Calculated properties

TlPdRhF6 [P312] by r²SCAN → electron density of states mass 33 m_e, effective density of conduction states at 300 K 4.7e+21 per cm³, distance to the next conduction band of its spin 0.00 eV, hole mass 4.7 m_e, hole density of states mass 5.9 m_e, effective density of valence states at 300 K 3.6e+20 per cm³